First-principles data

We ran DFT-PBEsol on orthorhombic intermetallic Ni5Sn (Cmmm) and found that its magnetic moment per formula unit is 0.28 μB.